Simulation summary

PET-OMAD-S (machine-learned potential) run on Sr2Cd4AlInSi2 in No. 5 finished: min. optical phonon freq. at Γ (imag. as negative) = 50.07 1/cm
PET-OMAD-S (machine-learned potential) run on Pd3Sn in Pmmn, on the lattice of Cu3Sn finished: min. optical phonon freq. at Γ (imag. as negative) = 99.79 1/cm
DFT (PBEsol) run on double perovskite MgLa2GeO6 finished: min. optical phonon freq. at Γ (imag. as negative) = 26.40 1/cm
r2SCAN meta-GGA run on Ge3O4 in Pbam finished: min. optical phonon freq. at Γ (imag. as negative) = 87.54 1/cm, mean κ_lat (T = 300 K) = 11.08 W m-1 K-1, average lattice thermal conductivity of the isotopically pure crystal at 300 K = 11.49 W m-1 K-1
r²SCAN+D4 run on Au2GaBS4 in No. 82 finished: min. optical phonon freq. at Γ (imag. as negative) = -30.90 1/cm
r2SCAN meta-GGA run on Ba6Sr2MgCa3 in Imm2, -0.75% uniaxial strain along [100] finished: min. optical phonon freq. at Γ (imag. as negative) = 22.11 1/cm
HSE06 hybrid DFT run on gamma-MoC in No. 187, (0001) plane strained biaxially by -1% finished: min. optical phonon freq. at Γ (imag. as negative) = 545.1 1/cm
HSE06 hybrid DFT run on MgTi5 in No. 187, pressurized to 10 GPa finished: min. optical phonon freq. at Γ (imag. as negative) = 55.63 1/cm